First-principles data

Formula  Space group  Method  Remark  Result
ThTl3  Pm-3m  r²SCAN  -  unit cell volume (4 atoms) 110.9 Å³
Hf3Al2B4  R32  OFR2  -  unit cell volume (hexagonal axes) 332.4 Å³; number of atoms in the cell 27
YAl5As5Se  P1  HSE  -  unit cell volume (Z = 1) 233.4 Å³; volume per atom 19.45 Å³
Fe$_{3}$Se  Cmcm, orthorhombic  SevenNet-0 (machine-learned potential)  doubtful: it relaxed to a cell whose proportions differ from the given one's by over 8%  conventional cell volume 224.2 Å³; number of atoms in the cell 16
SrCa$_{5}$Sn$_{10}$  Amm2, orthorhombic  r²SCAN  -  cell volume 927.4 Å³; number of formula units Z 2
C$_{14}$H$_{4}$S$_{12}$  P$\bar{1}$, triclinic  r2SCAN+D3(BJ)  -  unit-cell volume (30 atoms) 454.5 Å³
Ir$_{2}$Mg$_{3}$  P$\bar{3}$m1, trigonal  PET-OMat-S (machine-learned potential)  -  conventional cell volume (5 atoms) 92.06 Å³
KNa$_{3}$Ta$_{2}$Nb$_{2}$O$_{12}$  P$\bar{4}$m2, tetragonal  GGA-PBE  -  volume of the conventional unit cell 254.3 Å³; number of formula units Z 1
β-iron tetraphosphide  C2/c, monoclinic  r²SCAN  -  unit cell volume (Z = 8) 579.2 Å³; volume per atom 14.48 Å³
WSi  P4/nmm  GGA-PBEsol  -  unit cell volume 55.62 Å³; number of formula units Z 2
Cd$_{4}$HgSe$_{5}$  Cm, monoclinic  vdW-DF-C09  -  unit cell volume (20 atoms) 560.9 Å³; volume per atom 28.05 Å³
Sr$_{2}$FeO$_{2}$F$_{2}$  I4/mmm, tetragonal  PET-OMat-S (machine-learned potential)  -  unit cell volume 214.9 Å³; number of formula units Z 2; volume per atom 15.35 Å³